SnGe4O9 (space group C2) was studied in DFT (r2SCAN), where its volume equals 12.8 Å3/atom. Within r²SCAN shifted to the HSE06 gap + spin-orbit coupling, CuK5PoO2 (space group P4/mmm) is found to have a calculated onset–gap separation (E_onset − E_gap) of 0.45 eV, a photon energy hν at the 10 per micron onset of direct absorption of 3.44 eV, an optical absorption coefficient for vertical transitions at a wavelength of 589 nm of 0.00 per μm and a limiting efficiency of a 0.5-micrometre-thick solar cell based on the direct absorption spectrum of 8.3 %. Within DFT (r2SCAN), the (1 0 3) facet of Ni4Y3B4C3 (space group I4/mmm) (Y-terminated, with Y and Ni beneath and, on the other side, Y-terminated, with Ni beneath) is found to have an average surface formation energy of 2.39 J m⁻² and an average tensile surface stress (τ_11 + τ_22)/2 of 0.7 N/m. Zn5La4Ca (space group P4/mmm) was studied in DFT (r2SCAN), where its calcium 3d density of states at the Fermi energy per eV per calcium atom equals 0.48, its lanthanum 5d density of states at the Fermi energy per eV per lanthanum atom equals 1.19, its lanthanum 4f density of states at the Fermi energy per eV per lanthanum atom equals 0.13 and its zinc 3d density of states at the Fermi energy per eV per zinc atom equals 0.013.